Simulation summary

Calculations on CrVO4-type InPO₄ (600 K) with r²SCAN yield a frequency below which phonons contribute 50% of κ_L of 65 cm^-1 and a frequency below which phonons contribute 90% of κ_L of 194 cm^-1. Calculations on Gd3 Ge1 N1 O5(2 2 1) (Cmc2₁) with r²SCAN yield a surface energy per unit area of 1.17 J/m^2.